Computed values

r2SCAN+rVV10 gives Ca₂Ag₂US₆ in #12 a hole effective mass at 11 degrees from the crystallographic c direction of 0.40 mₑ, a hole eff. mass (b direction) of 2.0 mₑ and a hole effective mass mh* at 11° from the (100) normal of 2.1 mₑ.
r2SCAN meta-GGA predicts that Na₂RuH₆ in #63 has a hole eff. mass (b direction) of 0.79 mₑ, an effective mass of holes in the c direction of 3.3 mₑ and a hole mass along the a-axis of 4.2 mₑ.
r2SCAN+rVV10 predicts that KTlNpCl₆ in #163 has an effective hole mass parallel to the ab plane of 12 mₑ and an effective mass of holes in the c direction of 7.9 mₑ.
r2SCAN meta-GGA predicts that potassium rhodizonate (KC₃O₃) has an effective mass of holes in the c direction of 5.6 mₑ, a hole mass along the a-axis of 5.9 mₑ and a hole eff. mass (b direction) of 6.3 mₑ.
r2SCAN meta-GGA predicts that K₃Pr₂PmO₆ in #12 has a hole effective mass at 2 degrees from the crystallographic a direction of 2.5 mₑ, a hole eff. mass (b direction) of 2.6 mₑ and a mh* (2° from c*) of 9.0 mₑ.
r2SCAN+U gives CrHfTaO₆ in #102 an effective hole mass parallel to the ab plane of 5.9 mₑ and an effective mass of holes in the c direction of 11 mₑ.
r2SCAN+rVV10 predicts that BSCl in #62 has a hole eff. mass (b direction) of 0.41 mₑ, an effective mass of holes in the c direction of 7.7 mₑ and a hole mass along the a-axis of 14 mₑ.
r2SCAN+U+rVV10 predicts that RbNiAsBr₆ in #149 has an effective hole mass parallel to the ab plane of 5.5 mₑ and an effective mass of holes in the c direction of 21 mₑ.
r2SCAN+rVV10 gives TlMnScTe₃ in #63 a hole eff. mass (b direction) of 0.44 mₑ, a hole mass along the a-axis of 0.55 mₑ and an effective mass of holes in the c direction of 1.7 mₑ.
r2SCAN+rVV10 gives C₁₅H₁₃FN₂O₃ in #2 a hole effective mass mh* at 12° from the (100) normal of 16 mₑ.
r2SCAN meta-GGA predicts that RbLaCdO₃ in #11 has a mh* at 21° from [101] of 3.8 mₑ, a hole eff. mass (b direction) of 5.6 mₑ and a mh* at 2° from [10−1] of 13 mₑ.
r2SCAN meta-GGA gives K2Sc2As2O in I4/mmm an effective hole mass parallel to the ab plane of 1.2 mₑ and an effective mass of holes in the c direction of 0.60 mₑ.
r2SCAN meta-GGA gives CaCuMg₁₄O₁₆ in #47 a hole mass along the a-axis of 1.5 mₑ, an effective mass of holes in the c direction of 7.9 mₑ and a hole eff. mass (b direction) of 21 mₑ.
r2SCAN+U+rVV10 gives MnThI6 in P-31m an effective hole mass parallel to the ab plane of 1.5 mₑ and an effective mass of holes in the c direction of 1.9 mₑ.
r2SCAN+rVV10 gives K₃YPu₂Te₆ in #12 a hole eff. mass (b direction) of 24 mₑ.
r2SCAN+rVV10 gives C₁₂H₁₀Cl₂HgN₄ in #2 a mh* at 4° from [1−1−1] of 1.4 mₑ, a mh* at 10° from [1−11] of 8.2 mₑ and a mh* at 16° from [110] of 20 mₑ.